| compound | space group | theory | Fermi-level spin polarization [%] |
|---|---|---|---|
| Fe3NiSb12 | R-3 | DFT (r2SCAN) | -1 |
| Rb2InNp3O12 | C2/m, monoclinic | DFT (r2SCAN) | 100 |